According to HSE, PdPt2Sn3S3 (Pca21) has a computed bandgap energy of 0.8 eV.